* Ba4NiO6 (space group R-3c, #167), at 300 K: r²SCAN+U median MFP of heat-carrying phonons 31 nm, median group velocity of heat-carrying phonons 2.2 km s⁻¹, median heat-carrier lifetime 12 ps
* N8O6P6Sr3 (space group P-3, #147), at 300 K: r2SCAN median MFP of heat-carrying phonons 12 nm, median group velocity of heat-carrying phonons 2.7 km s⁻¹, median heat-carrier lifetime 5.2 ps